DFT results

[r²SCAN] Ag2LiGe (Fm-3m, #225), spin-orbit: if heavy: logarithmic average phonon frequency ω_log in r2SCAN, including any spin-orbit correction = 7.8 meV, London magnetic penetration depth of the defect-free crystal (r2SCAN plus any SOC correction) = 36 nm, clean-limit coherence length (r2SCAN, with any SOC correction) = 1462 nm, λ⟨ω²⟩ (r2SCAN, with any SOC correction) = 94 meV²